Simulation summary

formula & space group & method & unit cell volume (Z = 4) [Å³] & volume per atom [Å³] \\
\hline
CoLaC₂ & Cc, no. 9 & r²SCAN & 216.0 & 13.50 \\